Calculated properties

Calculations on Nb2VO4 in C2/m with r2SCAN+U yield a cell volume V (Z = 8) of 661.4 Å³.
With GGA-PBE, we obtain for NbGeSb in I4/mmm a cell volume V of 234.8 Å³ and a number of formula units Z of 4.
With r²SCAN, we obtain for silver antimony sulfide (AgSbS2) in R-3m a cell volume (hexagonal axes, 12 atoms) of 255.2 Å³ and a volume per atom of 21.27 Å³.
Calculations on Mg2IrGa in P63/mmc with r2SCAN+rVV10 yield a unit-cell volume of 137.8 Å³ and a number of formula units Z of 2.
Calculations on Sc4AsSe3 in I4/mmm with r²SCAN yield a cell volume (Z = 2) of 326.7 Å³.
With SCAN, we obtain for Mo4WRu3 in I4/mmm a volume of the unit cell of 239.2 Å³, a number of atoms in the cell of 16 and a volume per atom of 14.95 Å³.
Calculations on ordered In0.25Al0.75Sb0.25As0.75 in P3m1 with r²SCAN yield a unit cell volume of 206.6 Å³, a number of atoms in the cell of 8 and a volume per atom of 25.83 Å³.
Calculations on InGaS3 in Cmc21 with HSE06+D3(BJ) yield a unit cell volume of 429.5 Å³ and a number of formula units Z of 4.
Calculations on TaWAl6 in Cmmm with GGA-PBEsol yield a unit-cell volume of 243.4 Å³ and a number of formula units Z of 2.
Calculations on Mg5HfAu6 in C2/m with GGA-PBEsol yield a unit cell volume (Z = 2) of 425.9 Å³.
Calculations on IrN3F2 in Fdd2 with r2SCAN+rVV10 yield a cell volume V (192 atoms) of 3130 Å³ and a volume per atom of 16.30 Å³.
Calculations on GaAlNSb in Pmm2 with r²SCAN yield a unit cell volume (4 atoms) of 74.16 Å³ and a volume per atom of 18.54 Å³.
Calculations on Ti2Pd3Au4 in C2/m with GGA-PBEsol yield a volume of the unit cell of 280.3 Å³ and a number of formula units Z of 2.
With r²SCAN, we obtain for NaHoTiO4 in P-421m a unit-cell volume (Z = 4) of 346.6 Å³.
With GGA-PBE, we obtain for strontium aluminum tantalate (Sr2AlTaO6) in P4/mmm a conventional cell volume (Z = 1) of 124.2 Å³.
Calculations on gallium(II) sulfide (GaS) in F-43m with LDA yield a volume of the unit cell (8 atoms) of 188.7 Å³.
Calculations on Co4As2P2SeS3 in P1 with r²SCAN yield a volume of the unit cell of 169.2 Å³, a number of formula units Z of 1 and a volume per atom of 14.10 Å³.
With LAK, we obtain for LaYCdZn in P4mm a volume of the conventional unit cell (4 atoms) of 112.2 Å³ and a volume per atom of 28.04 Å³.
Calculations on GeSe2S in P3221 with r²SCAN yield a volume of the unit cell of 835.7 Å³, a number of formula units Z of 6 and a volume per atom of 34.82 Å³.
With SevenNet-0 (machine-learned potential), we obtain for Mg2Al3GaO8 in R-3m a unit-cell volume (hexagonal axes) of 419.5 Å³ and a number of formula units Z of 3.
Calculations on AuCuSn2 in P-3m1 with PET-OMat-S (machine-learned potential) yield a conventional cell volume of 86.47 Å³ and a number of formula units Z of 1.
With GGA-PBEsol, we obtain for Hf3AlC in Cmcm a unit cell volume of 339.2 Å³ and a number of atoms in the cell of 20.
Calculations on zinc tin phosphide (ZnSnP2) in P-4m2 with PET-OMat-S (machine-learned potential) yield a unit cell volume (4 atoms) of 92.75 Å³.
Calculations on BaRuP in P4/nmm with AM05 yield a unit cell volume (6 atoms) of 152.3 Å³ and a volume per atom of 25.39 Å³.
Calculations on InGaAs2 in P3m1 with MACE-MPA-0 (machine-learned potential) yield a volume of the unit cell of 107.6 Å³ and a number of formula units Z of 1.
Calculations on Mg8RhPd2 in C2/m with r²SCAN yield a cell volume V of 401.7 Å³, a number of atoms in the cell of 22 and a volume per atom of 18.26 Å³.
With r2SCAN+rVV10, we obtain for LaYO2Te in I4mm a volume of the conventional unit cell of 205.2 Å³ and a number of atoms in the cell of 10.
Calculations on Fe3Pd3Co2 in Pmmm with SevenNet-0 (machine-learned potential) (remark: doubtful: it relaxed to a cell whose proportions differ from the given one's by over 8%) yield a unit cell volume (Z = 1) of 104.4 Å³.
Calculations on Sm2PdAs2 in P63/mmc with r²SCAN yield a volume of the unit cell (Z = 2) of 231.6 Å³ and a volume per atom of 23.16 Å³.
Calculations on Eu2Au4GaGe3 in P-4m2 with r²SCAN yield a volume of the unit cell (Z = 1) of 207.2 Å³ and a volume per atom of 20.72 Å³.
With GAM, we obtain for Pd10ZnHg in C2/m a volume of the conventional unit cell of 393.0 Å³ and a number of formula units Z of 2.
Calculations on Li3Hf9Ni3Pd5PtAl3Sn6 in Cm with r²SCAN yield a unit cell volume of 1094 Å³ and a number of formula units Z of 2.